EAM (force field) gives AgCoCu$_2$ [P$\bar{6}$m2] a unit cell volume (4 atoms) of 53.27 Å³.